Formula & Space group & Case & Theory & Result \\
\hline
SeS & C2, no. 5 & CB electrons & r2SCAN + spin-orbit coupling & Seebeck coefficient at 300 K (doping 1e+18 per cm³) -591 μV/K; Seebeck coefficient at 300 K (doping 1e+19 per cm³) -395 μV/K; Seebeck coefficient at 300 K (doping 1e+20 per cm³) -216 μV/K; Seebeck coefficient at 300 K (doping 1e+21 per cm³) -73 μV/K \\
lanarkite-type Pb2MoO5 & - & - & DFT-r2SCAN & mean phonon frequency (Pb) 80 cm-1; mean phonon frequency (Mo) 284 cm-1; mean phonon frequency (O) 384 cm-1 \\
Heusler ScNi2In & - & - & DFT-r2SCAN & colour CIELAB (L*) 76; colour CIELAB (a*) 0.00; colour CIELAB (b*) 13; colour CIELAB (C*) 13 \\
NaSc3Sb2O8 & P-3m1, no. 164 & - & DFT-HSE06 & calculated band gap 3.7 eV \\
Ta5Si3–Si (001) interface, with segregated S & - & - & DFT-r2SCAN & interface energy 1.34 J/m² \\
LaPdSb3 & Pbcm & - & r2SCAN+rVV10 & mean Bader basin volume (La) 22.9 Å³; mean Bader basin volume (Pd) 18.9 Å³; mean Bader basin volume (Sb) 29.4 Å³ \\
Au2InAl3 & P-4m2, no. 115 & - & DFT-r2SCAN & reflectance (450 nm) 51 %; reflectance (550 nm) 28 %; reflectance (633 nm) 49 %; reflectance (650 nm) 56 % \\
film of Y4C5 (110) on bcc W (100) & - & - & r2SCAN+rVV10 & work of separation 3.36 J/m²; shortest distance across 2.00 Å; contact potential -0.733 eV \\
rhombohedral BiFeO3 & R3c, no. 161 & start: r²SCAN & G0W0 from r2SCAN & band gap by G0W0 from r2SCAN 2.85 eV; least direct gap within one spin by G0W0 from r2SCAN 2.91 eV; splitting of the conduction edge between the spins by G0W0 from r2SCAN 0.00 eV; splitting of the valence edge between the spins by G0W0 from r2SCAN 0.00 eV \\
Ca3YAg4 & P4/mmm, no. 123 & - & DFT-r2SCAN & energy of formation -0.3 eV/atom \\
C5H4N2O5Pb(10-1) surface & P2_1/c, no. 14 & outermost layer H (out of CHN), subsurface a half-occupied layer of Pb2H2O2, CN (out of CHN) and H2O2 & r2SCAN+rVV10 & filled surface states above valence top 0.24 eV; tensile surface stress averaged over directions 0.2 N/m \\
ScZr & Pnma, no. 62 & - & DFT-r2SCAN & quadrupole coupling size (Zr) 23.3 MHz; highest NQR line (Zr) 6.31 MHz \\
Ge4SeS3 & P-1, no. 2 & - & r2SCAN and r2SCAN+rVV10 & electronic permittivity 11.2; ionic permittivity 7.19; refractive index 3.35; birefringence 0.119; reflectance below the gap 0.292; electronic polarisability 32.1 Å³ per formula unit \\
ErMgAg & P-62m, no. 189 & - & DFT-r2SCAN & volume 23 Å³/atom \\
CoSi(BO3)2 & R-3, no. 148 & - & r2SCAN+U shifted to the HSE06 gap & refractive index at long wavelengths 1.78; electronic permittivity 3.16; refractive index at 589 nm 1.79; birefringence at long wavelengths 0.067; birefringence at 589 nm 0.069; Abbe number 70 \\
Pt2Sc2O7 & Fd-3m, no. 227 & - & DFT-r2SCAN & energy above hull 0.0 meV/atom; cohesive energy 5.72 eV/atom; density 8.20 g/cm³; formation energy with spin-orbit coupling -2.164 eV/atom \\